1. monoclinic K2BiCO7P (P21/m): r²SCAN shifted to the HSE06 gap n_∞ 1.65, high-frequency relative permittivity 2.74, refractive index at 589 nm 1.68, Δn (long-wavelength limit) 0.049, optical birefringence at 589 nm 0.049, Abbe value 35
2. Cs2CaMgSb2 (P-4m2): r²SCAN+rVV10 shifted to the HSE06 gap n_∞ 2.59, high-frequency relative permittivity 6.72, refractive index at 589 nm 3.08, Δn (long-wavelength limit) 0.041, optical birefringence at 589 nm 0.084, direct absorption edge (α = 1 μm⁻¹) 2.08 eV
3. trigonal MoSeS (P-3m1): r²SCAN+rVV10 shifted to the HSE06 gap n_∞ 3.53, high-frequency relative permittivity 12.5, refractive index at 589 nm 4.44, Δn (long-wavelength limit) 0.800, optical birefringence at 589 nm 1.638, direct absorption edge (α = 1 μm⁻¹) 2.00 eV
4. triclinic C19H18OS (P-1): r²SCAN+rVV10 shifted to the HSE06 gap n_∞ 1.89, high-frequency relative permittivity 3.58, refractive index at 589 nm 2.01, Δn (long-wavelength limit) 0.524, optical birefringence at 589 nm 0.704, Abbe value 8.2
5. triclinic TiTl3OF5 (P1): r²SCAN shifted to the HSE06 gap n_∞ 1.89, high-frequency relative permittivity 3.58, refractive index at 589 nm 1.94, Δn (long-wavelength limit) 0.113, optical birefringence at 589 nm 0.128, Abbe value 26
6. triclinic silver chromium fluoride (Ag2CrF8) (P-1): r²SCAN shifted to the HSE06 gap n_∞ 2.72, high-frequency relative permittivity 7.39, refractive index at 589 nm 4.77, Δn (long-wavelength limit) 1.366, optical birefringence at 589 nm 3.506, direct absorption edge (α = 1 μm⁻¹) 1.94 eV
7. monoclinic sodium lead plutonium chloride (NaPb2PuCl8) (P2/m): r²SCAN+rVV10 shifted to the HSE06 gap n_∞ 1.78, high-frequency relative permittivity 3.17, refractive index at 589 nm 1.81, Δn (long-wavelength limit) 0.034, optical birefringence at 589 nm 0.035, Abbe value 39
8. tetragonal aluminum fluoride (AlF3) (P4/nmm): r²SCAN shifted to the HSE06 gap n_∞ 1.34, high-frequency relative permittivity 1.81, refractive index at 589 nm 1.35, Δn (long-wavelength limit) 0.000, optical birefringence at 589 nm 0.000, Abbe value 150; vs experiment: AlF3 (R-3c): refractive index 1.385
9. Sr2LaPaAs4 (P2/m): r²SCAN+rVV10 shifted to the HSE06 gap n_∞ 3.49, high-frequency relative permittivity 12.2, refractive index at 589 nm 3.47, Δn (long-wavelength limit) 0.302, optical birefringence at 589 nm 0.521, direct absorption edge (α = 1 μm⁻¹) 0.90 eV
10. monoclinic Nb3Se5Cl7 (P21/m): r²SCAN+rVV10 shifted to the HSE06 gap n_∞ 2.46, high-frequency relative permittivity 6.06, refractive index at 589 nm 2.69, Δn (long-wavelength limit) 0.182, optical birefringence at 589 nm 0.286, direct absorption edge (α = 1 μm⁻¹) 2.44 eV
11. monoclinic sodium iron nitride (NaFeN) (P21/c): r²SCAN shifted to the HSE06 gap n_∞ 2.63, high-frequency relative permittivity 6.92, refractive index at 589 nm 3.06, Δn (long-wavelength limit) 0.746, optical birefringence at 589 nm 1.100, direct absorption edge (α = 1 μm⁻¹) 2.48 eV
12. cubic YHO (F-43m): r²SCAN shifted to the HSE06 gap n_∞ 2.02, high-frequency relative permittivity 4.10, refractive index at 589 nm 2.07, Abbe value 31, direct absorption edge (α = 1 μm⁻¹) 5.46 eV, computed absorption onset relative to the band gap 0.49 eV